{"compound": "YPdP", "space_group": "P63/mmc", "system": "under biaxial strain of +3% in the (0001) plane, other dimensions fixed", "method": "HISS", "ΔE vs. the undeformed cell [meV per atom]": 36.01, "average in-plane normal stress (+ tensile, − compressive) [GPa]": 9.561}
{"compound": "Cu2PdGeS4", "space_group": "I-42m", "method": "r2SCAN meta-GGA", "ρ × λ (worst axis) [×10⁻¹⁶ Ω m²]": 38.1}
{"compound": "yttrium diselenide", "space_group": "P21/c", "system": "electron transport", "method": "r²SCAN+SOC", "remark": "The undoped crystal's own electrons and holes change the coefficient by 10 μV/K or more up to 10¹⁸ per cm³ at 300 K, up to 10¹⁹ at 600 K and up to 10²⁰ at 900 K, and the second set's often at heavier doping and lower temperature too. Those values, of which some even have their sign reversed, hang on the gap, and on giving electrons and holes the same relaxation time. r2SCAN usually makes a gap too narrow. HSE06 gives these bands a gap of 0.54 eV", "maximum power factor divided by relaxation time at 300 K with a Seebeck coefficient magnitude of at least 100 μV/K [×10¹⁰ W/(m K² s)]": 2.9, "maximum power factor divided by relaxation time at 600 K with a Seebeck coefficient magnitude of at least 100 μV/K [×10¹⁰ W/(m K² s)]": 6.9, "maximum power factor divided by relaxation time at 900 K with a Seebeck coefficient magnitude of at least 100 μV/K [×10¹⁰ W/(m K² s)]": 31}
{"compound": "Ti4AlC2S", "space_group": "P-6m2", "system": "neutral Ti vacancy (site 1 of 2), 32-atom cell, from the pure elements", "method": "HSE06 hybrid DFT", "remark": "doubtful: it includes the strain energy of another functional's geometry", "formation energy E_f [eV]": 5.01}
{"compound": "Pd7P2Te", "space_group": "I4/mmm", "method": "r2SCAN meta-GGA", "unscreened free-carrier plasma energy ħω_p [eV]": 4.35, "smallest principal value of unscreened ħω_p [eV]": 2.32, "energy of the lowest-lying plasmon [eV]": 16.33, "−ε_1/ε_2 at 633 nm": 0.19, "solar-weighted absorptance of an optically thick sample [%]": 41, "luminous transmittance T_lum for a 10 nm thin film [%]": 33}
{"compound": "ScAu3", "space_group": "Pmmn", "method": "HSE06 hybrid DFT", "calculated band gap E_g [eV]": 0.00}
{"compound": "UTe4Cl6", "space_group": "C2/m", "method": "r²SCAN+rVV10", "formation energy from the elements [eV atom⁻¹]": -1.17}
{"compound": "Ti3SBr4Cl3", "space_group": "P3", "method": "HSE06 hybrid DFT", "calculated minimum direct energy gap [eV]": 2.42}